DFT results

Crystal & Space group & Theory & Result \\
\hline
Mn5Ni & Amm2 & r2SCAN & shear modulus 57.9 GPa; Young's modulus 144 GPa; Poisson ratio 0.25; density 6.88 g/cm³; hydrostatic bulk modulus 95.3 GPa; universal anisotropy index 0.37 \\
Tl$_2$CuCdCl$_5$ & Cmc2$_1$, no. 36 & r²SCAN+rVV10 & volume 25.5 Å³ per atom \\